First-principles data

According to hybrid DFT (HSE06), the V_Ge-H_i complex in zinc-blende SiGe (No. 216) (chemically ordered alloy) (remark: v_Ge–H_i(-2) can rearrange into a lower defect; shallow levels aren't counted) has a minimum stable charge of -2 e.

At the hybrid DFT (HSE06) level, N on O's site next to Zr on Ga's site in β-Ga2O3 (C2/m) (remark: shallow levels aren't counted) shows a minimum stable charge of 0 e.

According to hybrid DFT (HSE06), the Si_Ga-F_i complex in IGZO (No. 10) (chemically ordered alloy) (remark: Si_Ga–F_i(0) can rearrange into a lower defect; Si_Ga–F_i can rearrange into a lower defect; shallow levels aren't counted) has a minimum stable charge of 0 e.

At the hybrid DFT (HSE06) level, the Be_B-Mg_B complex in h-boron nitride (No. 194) (remark: Be_B–Mg_B(-2) has rearranged away from the named sites; shallow levels aren't counted) shows a minimum stable charge of -2 e.

At the hybrid DFT (HSE06) level, Ag on Zn's site next to Na on Zn's site in zinc-blende ZnS (F-43m) (remark: shallow levels aren't counted) shows a minimum stable charge of -2 e.

At the hybrid DFT (HSE06) level, the In_Ga-F_i complex in wurtzite gallium nitride (remark: In_Ga–F_i can rearrange into a lower defect; shallow levels aren't counted) shows a minimum stable charge of -1 e.

At the hybrid DFT (HSE06) level, V_Si in zircon-type hafnium silicate (remark: v_Si(-4) may not be converged; v_Si can rearrange into a lower defect; shallow levels aren't counted) shows a minimum stable charge of -4 e.